According to r²SCAN+rVV10, TbPuPBr₂ (P3m1, trigonal) has an average Tb Bader charge of 1.75 e, an average Pu Bader charge of 1.52 e, an average P Bader charge of -1.84 e and an average Br Bader charge of -0.71 e.

According to DFT-r2SCAN, ordered Ge₀.₅Si₀.₅ (P-6m2, hexagonal) has a G of 62.8 GPa, a Young's modulus E of 151 GPa, a Poisson's ratio σ of 0.20, a D_calc of 3.92 g/cm^3, a bulk modulus of 84.3 GPa and a Ranganathan–Ostoja-Starzewski anisotropy index of 0.23.

According to DFT-r2SCAN, Pd₅B (Cm, monoclinic) has an unscreened Drude ħω_p of 4.75 eV, a lowest bare plasma energy over all polarisations of 3.92 eV, a −ε1/ε2 at 633 nm of 0.53, a solar-weighted absorptance of an optically thick sample of 33 %, a T_vis of a 10 nm film of 24 % and a width of the energy range where the principal components of Re ε differ in sign of 0.00 eV.

According to r²SCAN+U, MgFe2O4 (C2/m) has an effective electron mass at 5° to the c direction of 5.8 m₀, an electron effective mass m* along a direction tilted 5° from the reciprocal axis a* of 22 m₀ and an electron effective mass along the b axis of 43 m₀.

At the r²SCAN+rVV10 shifted to the HSE06 gap level, MgMn3Se4 (Pmn21) shows a refractive index at 589 nm for light polarized along a of 2.44, a refractive index n along [010] at λ = 589 nm of 2.46 and a refractive index for 589 nm light polarised parallel to the c-axis of 2.46.

According to HSE06+D3, TlIn₃O₃(OH)₅F (Pmn2₁, orthorhombic) has a ΔHf of -1.38 eV per atom.

According to MACE-MPA-0 (machine-learned potential), Pd₃Hg₄ (Immm, orthorhombic) has a VRH shear modulus G of 17.09 GPa, a Young's modulus (Voigt–Reuss–Hill average) of 48.01 GPa, a Hill-averaged Poisson ratio of 0.404, a longitudinal sound velocity vl (polycrystalline) of 2.747 km s⁻¹, a S-wave velocity of the polycrystalline material of 1.101 km s⁻¹ and a ΘD (elastic) of 139.4 K.

At the HSE06 + SOC level, AgZn₂GaSe₄ (Pm, monoclinic) shows a σ/τ (no doping, third principal direction, T = 300 K) of 2.5e-05 ×10¹⁸ per Ω m s, a σ/τ (no doping, third principal direction, T = 600 K) of 0.013 ×10¹⁸ per Ω m s and a σ/τ (no doping, third principal direction, T = 900 K) of 0.14 ×10¹⁸ per Ω m s.

At the r²SCAN+rVV10 level, ZrVS₄ (C2/m, monoclinic) shows a L* of 66, a CIELAB a* of -3, a b* (CIELAB color) of 5 and a metric chroma C*ab of 6.

According to DFT-r2SCAN, thallium aluminum molybdate (P-3m1, trigonal) has a ΔHf of -2.25 eV per atom.

According to MACE-MPA-0 (machine-learned potential), In₃GaAlAs₅ (Cm, monoclinic) has a ΘD (elastic) of 245.7 K.

According to DFT-r2SCAN, Mg4IrAu3 (P4/mmm) has an unscreened Drude ħω_p of 6.45 eV, a lowest bare plasma energy over all polarisations of 6.26 eV, a ħω of the lowest plasmon of 14.64 eV, a −ε1/ε2 at 633 nm of 1.3, a solar-weighted absorptance of an optically thick sample of 22 % and a T_vis of a 10 nm film of 24 %.

According to r²SCAN+rVV10, rock-salt calcium selenide has a ΔHf of -2.34 eV per atom. In the lab, it shows a formation enthalpy of -88 kcal/mol (298 K).

According to HSE06, with r²SCAN's spin-orbit correction, Zn₂Si₂AsP₃ (C2, monoclinic) has a computed absorber energy bandgap (Eg) in the photodiode of 1.86 eV.

According to r²SCAN with HSE06 band edges, Y on Ba's site in Ba2LaTaO6 (P21/c) (remark: further charges may be stable) has a trap level Et − Ev (+/0) of 4.68 eV.

According to r²SCAN + SOC, holes in Pb3O4 (P42/mbc) has a thermopower at 600 K for a doping level of 1e+18 cm⁻³ of 727 uV/K, a thermopower at 600 K for a doping level of 1e+19 cm⁻³ of 529 uV/K, a thermopower at 600 K for a doping level of 1e+20 cm⁻³ of 332 uV/K and a thermopower at 600 K for a doping level of 1e+21 cm⁻³ of 139 uV/K.